Pd(O2)Cl2 (space group P-1)
functional: r²SCAN+rVV10
electric field gradient (EFG) Vzz at chlorine nuclei: -19.4 ×10²¹ V/m²
electric field gradient asymmetry η at the chlorine nucleus: 0.21
abs(CQ) for Cl: 38.3 MHz
frequency of the uppermost Cl NQR line: 19.3 MHz
electric field gradient (EFG) Vzz at oxygen nuclei: 14.3 ×10²¹ V/m²
electric field gradient asymmetry η at the oxygen nucleus: 0.00